Calculated properties

crystal	symmetry	system	method	remark	result
Tl4PbSe3	No. 130	-	r2SCAN+rVV10 shifted to the HSE06 gap	-	calculated energy difference ΔE (absorption onset minus band gap) 0.85 eV; direct absorption edge (α = 10 μm⁻¹) 1.67 eV; α_direct at λ = 589 nm 35 per μm; ideal solar cell efficiency for a 0.5 μm thick absorber with direct absorption only 5.0 %
FeCo2Zn	No. 123	-	r2SCAN	-	unscreened Drude plasma frequency ħω_p 5.85 eV; smallest principal value of unscreened ħω_p 5.44 eV; energy of the lowest-lying plasmon 15.42 eV; −ε1/ε2 at 633 nm 0.33; fraction of incident sunlight absorbed by an opaque specimen 35 %; T_vis of a 10 nm film 23 %
P-4m2 AlGaAs2(001) [zincblende (100)] covered by Fm-3m Cu(100)	-	-	r2SCAN+rVV10	-	d_min (film–substrate) 2.42 Å; dipole potential step across the interface 0.174 eV
CdZn5S5Se	No. 156	-	r2SCAN	-	atomic volume 21.0 A^3/atom
PdCu6Ag	P4/mmm	-	r2SCAN	-	reflectivity at 450 nm 56 %; reflectivity at 550 nm 66 %; reflectivity at 633 nm 71 %; reflectivity at 650 nm 72 %
ScNaS2	No. 166	-	r2SCAN	-	atomic volume 24.9 A^3/atom
NH4CsF2	No. 62	positive charge carriers (holes)	HSE06 with spin–orbit coupling	The holes are so heavy that they may hop rather than move in bands, which the calculation assumes	peak relaxation-time-normalized power factor at 300 K 6.3 ×10¹⁰ W/(m K² s)
YMn2Si2	I4/mmm	(105) surface	r2SCAN	-	vacuum work function 3.62 eV
Ba2CuZn7	No. 115	-	r2SCAN	-	shortest Cu–Zn bond length 2.53 Å; first-neighbor distance r(Zn–Zn) 2.53 Å; shortest Ba–Cu bond length 3.46 Å
MnRhPtCu	F-43m	-	r2SCAN with spin–orbit coupling	-	Rh orbital magnetic moment (spin quantization axis along [1 −1 1]) -0.024 μB; Cu orbital magnetic moment (spin quantization axis along [1 −1 1]) 0.001 μB; Rh orbital magnetic moment (spin quantization axis along [110]) -0.001 μB
C12H34Cl2N4O2P2Pt	P-1	-	r2SCAN+rVV10 shifted to the HSE06 gap	-	direct absorption edge (α = 1 μm⁻¹) 5.51 eV; calculated energy difference ΔE (absorption onset minus band gap) 0.04 eV; direct absorption edge (α = 10 μm⁻¹) 5.63 eV; α_direct at λ = 589 nm 0.00 per μm; ideal solar cell efficiency for a 0.5 μm thick absorber with direct absorption only 0.0 %
Ag2HgSeCl2	No. 36	-	HSE06	-	calculated band gap 2.24 eV
Ta2Co3Cu	R-3m	+4.5% shear strain between [0001] and [1-100]	HSE06	-	lowest Γ-point phonon frequency excluding acoustic modes (imaginary reported as negative) -53.83 cm⁻¹
Fe4Os	No. 69	-	OFR2	the magnetic order is undecided	highest magnetic moment on any atom 2.56 μB; μ0M 0.00 T; abs(P(EF)) 0.00 %; FM stabilisation energy against the most favourable competing order -2 meV per magnetic atom
Hf3W6Si10O35	C2	-	r2SCAN+U	-	heat of formation -2.76 eV per atom
PtAg3	No. 221	-	r2SCAN	-	shear modulus G 36 GPa; Young's modulus 99 GPa
RbAg2FeV2O8	P-3	at 300 K	r2SCAN+U	-	cubic anharmonic force as a percentage of the harmonic force at classical thermal displacements 17; four-phonon scattering as a percentage of all scattering of heat-carrying phonons 22; coherences' conductivity κC as a percentage of total lattice thermal conductivity 19
Sc2Rh3Au3	P4mm	-	r2SCAN	-	B0 166 GPa
FeB-type YNi	Pnma	-	r2SCAN	metallic, and in good metals electrons carry most of the heat	electronic thermal conductivity LσT at 300 K (Wiedemann–Franz) 21 W/mK; Pugh ratio (K/G) 3.52; longitudinal elastic wave velocity (vl) 4.31 km s⁻¹; speed of sound (transverse waves) 1.96 km s⁻¹; mean acoustic wave velocity 2.20 km s⁻¹; Debye characteristic temperature 241 K; κ_min 0.62 W/mK
Lu2Ti4O11	No. 15	Lu-on-Ti antisite defect, 8f site at (0.03, 0.48, 0.4)	HSE06	further charges may be stable	(0/+) donor level above the valence band 0.37 eV; (0/+) donor level below the conduction band 4.44 eV; (-/0) acceptor level above the valence band 0.91 eV; (-/0) acceptor level below the conduction band 3.90 eV
TiCoNi2	No. 123	-	r2SCAN	-	calculated band gap 0.00 eV
K2PtNp3O12	No. 166	-	r2SCAN	-	distance to the convex hull 71 meV atom⁻¹; cohesive energy 5.49 eV per atom; mass per unit volume 6.27 g cm⁻³; DFT+SOC formation energy -2.519 eV per atom
BaAlNbO5	No. 15	electron carriers	HSE06 with spin–orbit coupling	-	peak relaxation-time-normalized power factor at 300 K 25 ×10¹⁰ W/(m K² s); peak relaxation-time-normalized power factor at 600 K 49 ×10¹⁰ W/(m K² s); peak relaxation-time-normalized power factor at 900 K 68 ×10¹⁰ W/(m K² s)
Ba6SrMg5	No. 71	-	r2SCAN	-	barium 5d density of states at the Fermi energy per eV per barium atom 1.21; strontium 4d density of states at the Fermi energy per eV per strontium atom 1.07